Calculated properties

AgPbSbSe3 [P3m1], temperature: 600 by PET-MAD, anharmonic (SCPH), on a structure that the potential relaxed and DFT didn't => MLIP-based SCPH anharmonicity σ at T = 600 K excluding zero-point fluctuations 0.58